First-principles data

We ran PBE on the (111) surface of antifluorite Mg2Sn (Fm-3m) (7.9 Å film) and found that its conduction band minimum below the vacuum level is 3.1 eV.
When a two-dimensional (2D) nanosheet of β-ZrNCl (3 layers) is calculated with r2SCAN, the conduction band minimum below the vacuum level is 4.7 eV.